First-principles data

BaZnBr4 [Pnna]
functional: r2SCAN
unit cell volume: 805.2 Å³
number of atoms in the cell: 24
volume per atom: 33.55 Å³

ordered Ti₀.₅Zr₀.₅O₂ [Pmn2₁]
functional: PBEsol
unit cell volume: 138.4 Å³
number of atoms in the cell: 12

TiVO₃ [R3̄]
functional: PBE
unit cell volume (hexagonal axes): 310.7 Å³
number of formula units Z: 6

MnPd₆Ni₅ [P4/mmm]
functional: PET-OMat-S (machine-learned potential)
unit cell volume: 157.9 Å³
number of atoms in the cell: 12

Ba₂MgSeO₆ [Fm3̄m]
functional: r2SCAN
unit cell volume: 505.9 Å³
number of formula units Z: 4

Ge4SeF6 [R3]
functional: r2SCAN+rVV10
unit cell volume (hexagonal axes): 573.2 Å³
number of atoms in the cell: 33
volume per atom: 17.37 Å³

rubidium silicide (RbSi) [P3m1]
functional: LDA
unit cell volume: 137.5 Å³
number of atoms in the cell: 4
volume per atom: 34.37 Å³

GaScInN3 [Imm2]
functional: PET-OMat-S+D3(BJ) (machine-learned potential)
unit cell volume: 134.8 Å³
number of formula units Z: 2